DFT results

Crystal; Symmetry; Case; Theory; Result
Ti2MnPdPt2Al2; P-4m2; -; r2SCAN; "hull distance 47 meV per atom; cohesive energy per atom 5.24 eV/atom; Fermi-level density of states 0.51 per eV per atom; γ_bare 9.68 mJ/(mol K²); crystal density 9.85 g/cm³; ΔH_f (incl. SOC) -0.829 eV/atom"
CaMn2P2; I4/mmm; -0.5% biaxial strain in the (001) plane; PBEsol+DMFT; electronic specific-heat coefficient γ 45.435 mJ/(mol K²)